{"compound": "NaVBr4", "space_group": "P-1", "method": "r2SCAN+U+rVV10", "hole mass mh along the layers [m_e]": 2.2, "density-of-states mass md* for holes [m_e]": 2.6, "effective valence band density of states (300 K) [cm⁻³]": 1e+20, "splitting between the top valence band and the next same-spin band [eV]": 0.27, "energy offset to the valence-band maximum of the other spin channel [eV]": 0.40}
{"compound": "ScCrO2Br2", "space_group": "Pmm2", "method": "r2SCAN+U+rVV10", "hole mass mh along the layers [m_e]": 0.87, "density-of-states mass md* for holes [m_e]": 2.2, "effective valence band density of states (300 K) [cm⁻³]": 8.2e+19, "splitting between the top valence band and the next same-spin band [eV]": 0.42, "energy offset to the valence-band maximum of the other spin channel [eV]": 0.49}
{"compound": "ScNpCl6", "space_group": "C2/m", "method": "r2SCAN+rVV10", "hole mass mh along the layers [m_e]": 4.9, "density-of-states mass md* for holes [m_e]": 4.5, "effective valence band density of states (300 K) [cm⁻³]": 2.4e+20, "splitting between the top valence band and the next same-spin band [eV]": 0.05, "energy offset to the valence-band maximum of the other spin channel [eV]": 2.40}